## TaMnGa (I4mm, #107)
AM05+SOC results
remark: another spin order may be lower
total spin moment: 0.55 μB/formula unit

## Fe2CoPt3 (P2/m, #10)
r2SCAN+rVV10 results
remark: another spin order may be lower
total magnetic moment: 9.73 μB/formula unit

## Zr31AgGa16 (Fmm2, #42)
r²SCAN results
net moment: 0.00 μB per formula unit

## VZr2NbO8 (Cmm2, #35)
r²SCAN results
remark: another spin order may be lower
total spin moment: 2.00 μB/formula unit

## Zn2InPN4 (Pmn21, #31)
HSE results
total spin moment per formula unit: 0.00 μB

## CrCu3 (Pm-3m)
r²SCAN results
magnetic moment per formula unit: 0.00 μB

## VNbO4 (P21)
GGA-PBEsol results
remark: another spin order may be lower
net magnetic moment per formula unit: 1.99 μB

## orthorhombic LaCrO3
r2SCAN+U results
net magnetic moment: 0.00 μB/formula unit